| Crystal | Space group | Case | Method | Remark | Result |
|---|---|---|---|---|---|
| BaInGaF6 | P3m1 | - | r2SCAN meta-GGA | - | nearest-neighbour Ga–F distance 1.90 angstrom; nearest-neighbour In–F distance 2.69 angstrom; nearest-neighbour Ba–F distance 2.76 angstrom |
| Mg2Mo3O8 | C2/m | - | HSE06 hybrid DFT | doubtful | calculated minimum direct energy gap 0.557 eV |
| CuPdO2 | P42/mmc | temperature: 300 | Boltzmann equation in PET-OMat, on a structure that the potential relaxed and DFT didn't | - | direction-averaged lattice thermal conductivity at 300 K from the phonon BTE with a machine-learning interatomic potential 30.82 W m-1 K-1; largest principal value of the lattice thermal conductivity tensor at 300 K (machine learning interatomic potential, phonon BTE) 34.73 W m-1 K-1; lowest principal lattice thermal conductivity (LTC) at 300 K from a phonon BTE calculation with a machine learning potential (MLP) 28.87 W m-1 K-1; highest-to-lowest directional ratio of lattice thermal conductivity κl at 300 K obtained by solving the BTE with a machine learning potential (MLP) 1.20; mean phonon thermal conductivity κph at 300 K for isotopically pure material (Boltzmann transport, machine-learned force field) 31.90 W m-1 K-1; mean relative phonon linewidth at 300 K (BTE, machine-learning potential) 1.00 % |
| SrV13O18 | P1 | neutral Sr vacancy, Sr-rich | r2SCAN+U | - | change in net magnetic moment 2 μB |